Calculated properties

Q: What does r2SCAN give for tetragonal lanthanum scandium germanide (La2ScGe2) in No. 127?
A: The energy above the ground-state hull is 61 meV/atom, the cohesive energy is 4.81 eV atom⁻¹, the D(E_F) is 0.53 per eV per atom, the bare Sommerfeld coefficient is 6.25 mJ/(mol K²) and the density ρ is 5.92 g/cc.

Q: What does PBEsol+DMFT give for tetragonal gadolinium titanium oxide (Gd3TiO) in No. 115?
A: The electronic specific-heat coefficient γ is 12.830 mJ/(mol K²).

Q: What does r2SCAN give for tetragonal yttrium ruthenium antimonide (Y5Ru2Sb) in No. 140?
A: The energy above the ground-state hull is 31 meV/atom, the cohesive energy is 5.04 eV atom⁻¹, the D(E_F) is 0.82 per eV per atom, the bare Sommerfeld coefficient is 15.36 mJ/(mol K²), the density ρ is 6.34 g/cc and the ΔE_f with SOC is -0.577 eV atom⁻¹.

Q: What does r2SCAN+rVV10 give for Rb2SnBi in Pbcm?
A: The energy above the ground-state hull is 0.0 meV/atom, the cohesive energy is 2.38 eV atom⁻¹, the D(E_F) is 0.20 per eV per atom, the bare Sommerfeld coefficient is 1.84 mJ/(mol K²), the density ρ is 5.20 g/cc and the ΔE_f with SOC is -0.455 eV atom⁻¹.

Q: What does r2SCAN give for hexagonal titanium palladium germanide (TiPdGe) in No. 189?
A: The heat capacity at 50 K and constant volume is 19.2 J/(mol K), the heat capacity at 100 K and constant volume is 45.6 J/(mol K), the heat capacity at 200 K and constant volume is 65.1 J/(mol K), the heat capacity at 298 K and constant volume is 70.2 J/(mol K), the heat capacity at 600 K and constant volume is 73.5 J/(mol K) and the heat capacity at 1000 K and constant volume is 74.4 J/(mol K).

Task: estimate the r2SCAN+rVV10 result for K8PuO6 in R-3.
Answer: energy above the ground-state hull 18 meV/atom, cohesive energy 3.63 eV atom⁻¹, D(E_F) 0.10 per eV per atom, bare Sommerfeld coefficient 3.5 mJ/(mol K²), density ρ 2.96 g/cc and ΔE_f with SOC -1.779 eV atom⁻¹

Q: What does PET-MAD, harmonic, at constant volume, on a structure that the potential relaxed and DFT didn't give for orthorhombic Nb-Pd-Sn compound Nb2PdSn2 in No. 57?
A: The harmonic vibrational heat capacity at T = 298 K using a machine-learning force field (MLFF) is 119.5 J/(mol K).

Q: What does r2SCAN+rVV10 give for rhombohedral Sb3As in No. 166?
A: The energy above the ground-state hull is 73 meV/atom, the cohesive energy is 2.79 eV atom⁻¹, the D(E_F) is 0.35 per eV per atom, the bare Sommerfeld coefficient is 3.28 mJ/(mol K²), the density ρ is 6.91 g/cc and the ΔE_f with SOC is 0.069 eV atom⁻¹.

Task: estimate the PBEsol+DMFT result for a slab model of the (0001) surface of Mg-Ir-Rh compound Mg6Ir2Rh (ca. 8 Å thick, in the ordered crystal's own setting).
Answer: electronic specific-heat coefficient γ 10.404 mJ/(mol K²)

Q: What does r2SCAN give for tetragonal Ba-Pd-Ag-In compound Ba2Pd3AgIn4 in No. 115?
A: The energy above the ground-state hull is 28 meV/atom, the cohesive energy is 3.48 eV atom⁻¹, the D(E_F) is 0.54 per eV per atom, the bare Sommerfeld coefficient is 12.7 mJ/(mol K²) and the density ρ is 7.64 g/cc.

Q: What does r2SCAN give for CaAl2Si2 in P63/mmc?
A: The energy above the ground-state hull is 35 meV/atom, the cohesive energy is 4.04 eV atom⁻¹, the D(E_F) is 0.15 per eV per atom, the bare Sommerfeld coefficient is 1.75 mJ/(mol K²) and the density ρ is 2.36 g/cc.
Experimentally, CaAl2Si2 (CaAl2Si2 type, P-3m1) has a Sommerfeld coefficient of 0.52 mJ/(mol K²) (relaxation calorimetry).

Task: estimate the r2SCAN result for UPuNiPt in F-43m.
Answer: energy above the ground-state hull 137 meV/atom, cohesive energy 5.30 eV atom⁻¹, D(E_F) 0.89 per eV per atom, bare Sommerfeld coefficient 8.36 mJ/(mol K²), density ρ 17.24 g/cc and ΔE_f with SOC -0.551 eV atom⁻¹

Task: estimate the r2SCAN+rVV10 result for amorphous HfO2-SiO2-TiO2 (molar ratio 58:29:13) (remark: a learned potential made the glass).
Answer: vibrational entropy at room temperature 2.19 k_B per atom and vibrational zero-point energy 79.2 meV/atom

Q: What does r2SCAN+U give for orthorhombic MnSiO3 in No. 60?
A: The heat capacity at 50 K and constant volume is 12.5 J/(mol K), the heat capacity at 100 K and constant volume is 35.0 J/(mol K), the heat capacity at 200 K and constant volume is 66.5 J/(mol K), the heat capacity at 298 K and constant volume is 85.5 J/(mol K), the heat capacity at 600 K and constant volume is 110.0 J/(mol K) and the heat capacity at 1000 K and constant volume is 119.0 J/(mol K).
As measured, MnSiO3 (P-1) has a heat capacity of 86.4 J/(mol K) (298 K).

Q: What does r2SCAN give for monoclinic iron zirconium sulfide (FeZr2S4) in No. 8?
A: The heat capacity at 50 K and constant volume is 29.4 J/(mol K), the heat capacity at 100 K and constant volume is 82.6 J/(mol K), the heat capacity at 200 K and constant volume is 137.9 J/(mol K), the heat capacity at 298 K and constant volume is 156.1 J/(mol K), the heat capacity at 600 K and constant volume is 169.4 J/(mol K) and the heat capacity at 1000 K and constant volume is 172.9 J/(mol K).

Q: What does PBEsol+DMFT give for tetragonal Zr-Fe-In compound ZrFe2In5 in No. 139?
A: The electronic specific-heat coefficient γ is 110.08 mJ/(mol K²).

Q: What does r2SCAN give for monoclinic ZnSeF in No. 5?
A: The heat capacity at 50 K and constant volume is 24.3 J/(mol K), the heat capacity at 100 K and constant volume is 44.1 J/(mol K), the heat capacity at 200 K and constant volume is 61.5 J/(mol K), the heat capacity at 298 K and constant volume is 67.8 J/(mol K), the heat capacity at 600 K and constant volume is 72.9 J/(mol K) and the heat capacity at 1000 K and constant volume is 74.1 J/(mol K).

Q: What does r2SCAN give for tetragonal nickel zinc germanide (Ni5Zn2Ge) in No. 139?
A: The energy above the ground-state hull is 35 meV/atom, the cohesive energy is 3.97 eV atom⁻¹, the D(E_F) is 0.53 per eV per atom, the bare Sommerfeld coefficient is 10.00 mJ/(mol K²) and the density ρ is 9.11 g/cc.

Q: What does r2SCAN+rVV10 give for rhombohedral InTeS2 in No. 166?
A: The energy above the ground-state hull is 86 meV/atom, the cohesive energy is 3.22 eV atom⁻¹, the D(E_F) is 0.33 per eV per atom, the bare Sommerfeld coefficient is 3.12 mJ/(mol K²), the density ρ is 5.06 g/cc and the ΔE_f with SOC is -0.401 eV atom⁻¹.

Q: What does r2SCAN give for orthorhombic Ba-Ni-Sn compound BaNi2Sn in No. 59?
A: The energy above the ground-state hull is 113 meV/atom, the cohesive energy is 3.96 eV atom⁻¹, the D(E_F) is 0.69 per eV per atom, the bare Sommerfeld coefficient is 6.48 mJ/(mol K²), the density ρ is 6.67 g/cc and the ΔE_f with SOC is -0.312 eV atom⁻¹.

Q: What does r2SCAN give for hexagonal iron boride (Fe2B3) in No. 194?
A: The energy above the ground-state hull is 170 meV/atom, the cohesive energy is 5.62 eV atom⁻¹, the D(E_F) is 0.26 per eV per atom, the bare Sommerfeld coefficient is 3.05 mJ/(mol K²) and the density ρ is 6.18 g/cc.

Q: What does r2SCAN give for In3GaO6 in Ia-3?
A: The equilibrium volume at room temperature is 12.39 Å³ per atom, the ρ(300 K) is 6.84 g/cc, the static-lattice bulk modulus is 177 GPa, the bulk modulus at 0 K is 172 GPa, the bulk modulus at room temperature is 170 GPa and the C_p(300 K) is 199 J/(mol K).

Task: estimate the r2SCAN result for orthorhombic Dy2TiO5.
Answer: phonon contribution to the entropy (T = 50 K) 10.4 J/(mol K), phonon contribution to the entropy (T = 100 K) 39.2 J/(mol K), phonon contribution to the entropy (T = 200 K) 104.0 J/(mol K), phonon contribution to the entropy (T = 298 K) 159.2 J/(mol K), phonon contribution to the entropy (T = 600 K) 279.2 J/(mol K) and phonon contribution to the entropy (T = 1000 K) 376.8 J/(mol K)

Task: estimate the r2SCAN result for Hf2MnGa3 in P63/mmc.
Answer: energy above the ground-state hull 20 meV/atom, cohesive energy 4.55 eV atom⁻¹, D(E_F) 0.45 per eV per atom, bare Sommerfeld coefficient 6.36 mJ/(mol K²), density ρ 10.43 g/cc and ΔE_f with SOC -0.468 eV atom⁻¹

Q: What does r2SCAN give for rhombohedral Hf-W-Fe compound Hf3WFe8 in No. 160?
A: The energy above the ground-state hull is 72 meV/atom, the cohesive energy is 5.49 eV atom⁻¹, the D(E_F) is 0.57 per eV per atom, the bare Sommerfeld coefficient is 16.1 mJ/(mol K²), the density ρ is 11.49 g/cc and the ΔE_f with SOC is -0.124 eV atom⁻¹.

Task: estimate the PBEsol+DMFT result for PtRh2Zn in Cmmm.
Answer: electronic specific-heat coefficient γ 10.156 mJ/(mol K²)

Task: estimate the PBEsol+DMFT result for monoclinic Co-Pt-Cu compound Co2PtCu8 in No. 12.
Answer: electronic specific-heat coefficient γ 95.73 mJ/(mol K²)

Task: estimate the r2SCAN result for Cu6Sn5 with Ni substituted for 2 of the 12 Cu atoms and Ga for 5 of the 10 Sn atoms.
Answer: volume change on formation from the elements -5.79 %, formation energy -0.1104 eV/atom and energy above the convex hull of competing phases 0.0451 eV/atom

Q: What does PBEsol+DMFT give for orthorhombic Mo-V compound Mo5V3 in No. 65?
A: The electronic specific-heat coefficient γ is 13.208 mJ/(mol K²).

Task: estimate the PBEsol+DMFT result for cubic W-Rh-Ni compound WRhNi4 in No. 216.
Answer: electronic specific-heat coefficient γ 23.802 mJ/(mol K²)

Q: What does PBEsol+DMFT give for Co2PtCu in P4mm?
A: The electronic specific-heat coefficient γ is 81.40 mJ/(mol K²).

Task: estimate the PBEsol, harmonic, at constant volume result for orthorhombic LaInO3 in No. 62 (element: O).
Answer: PBEsol harmonic phonon heat capacity C_V at 298 K 105.0 J/(mol K)